{"formula": "wurtz-stannite Li2CdSnS4", "xc": "r2SCAN", "magnetic moment [μB/formula unit]": 0.00}
{"formula": "trigonal UTc2C2", "sg": "P-3m1", "xc": "r2SCAN", "remark": "the magnetic order is undecided", "net moment per formula unit [μB]": 1.6}
{"formula": "tetragonal Zn2GeO4", "sg": "I-42d", "xc": "r2SCAN", "magnetic moment per formula unit [μB]": 0.00}
{"formula": "monoclinic ZrMnIn3", "sg": "P2/m", "xc": "r2SCAN", "remark": "not the ground state", "net moment [μB/formula unit]": 3.91}
{"formula": "triclinic Li8Ag31AuF40", "sg": "P1", "xc": "r2SCAN", "net magnetic moment per f.u. [μB]": 0.00}
{"formula": "monoclinic LiMn3O6", "sg": "C2/m", "xc": "r2SCAN", "remark": "other calculations of this phase find no net moment", "total spin moment per formula unit [μB]": 10.0}
{"formula": "Eu2Pd2In", "sg": "C2/c", "xc": "PBE+U", "total magnetic moment per formula unit [μB]": 14.29}
{"formula": "orthorhombic Ca2Fe2O5", "sg": "Pnma", "xc": "PBE+D3", "remark": "in its own antiferromagnetic order", "magnetic moment [μB/formula unit]": 0.00}
{"formula": "orthorhombic CoGaAl2", "sg": "Cmcm", "xc": "r2SCAN", "total magnetic moment [μB/formula unit]": 0.00}
{"formula": "tetragonal Mn4ON2", "sg": "P4_2/nmc", "xc": "r2SCAN", "magnetic moment per formula unit [μB]": 0.00}
{"formula": "cubic K2SCl6", "sg": "Fm-3m", "xc": "r2SCAN", "magnetic moment per formula unit [μB]": 0.00}
{"formula": "monoclinic VWO5", "sg": "Cm", "xc": "PBEsol", "remark": "another spin order may be lower", "net magnetisation [μB per formula unit]": 0.81}
{"formula": "elpasolite Rb2KYF6", "sg": "Fm-3m", "xc": "PBE", "net magnetisation [μB per formula unit]": 0.00}
{"formula": "tetragonal AgInZrTe4", "sg": "P4_122", "xc": "r²SCAN+rVV10", "total spin moment [μB/formula unit]": 0.00}
{"formula": "monoclinic Ge3Mo2O12", "sg": "P2_1/c", "xc": "r²SCAN+rVV10", "magnetic moment [μB/formula unit]": 0.00}
{"formula": "orthorhombic NaFeMnO4", "sg": "Imma", "xc": "PBE", "remark": "not the ground state", "magnetic moment per formula unit [μB]": 7.21}
{"formula": "Gd2OsC4", "sg": "Ibam", "xc": "PBE+U", "remark": "another spin order may be lower", "net moment [μB/formula unit]": 14.06}
{"formula": "orthorhombic CoCuAl", "sg": "Pmmm", "xc": "PBE", "remark": "another spin order may be lower", "total spin moment [μB/formula unit]": 1.35}
{"formula": "triclinic K5CuO4", "sg": "P-1", "xc": "r²SCAN+U", "net moment per formula unit [μB]": 0.00}
{"formula": "trigonal MnS2", "sg": "P-3m1", "xc": "LDA", "remark": "other calculations of this phase find no net moment", "magnetic moment per formula unit [μB]": 2.32}
{"formula": "Ba2CaOsO6", "sg": "Fm-3m", "xc": "r2SCAN", "net moment [μB/formula unit]": 2.0}
{"formula": "tetragonal K2MnI5", "sg": "I4mm", "xc": "r2SCAN", "net moment per formula unit [μB]": 4.0}
{"formula": "tetragonal Ba2VInAl2S8", "sg": "P-42m", "xc": "r2SCAN", "remark": "another spin order may be lower", "total magnetic moment [μB per formula unit]": 2.00}
{"formula": "laurionite-type Ba(OH)I", "xc": "r²SCAN+rVV10", "total spin moment [μB per formula unit]": 0.00}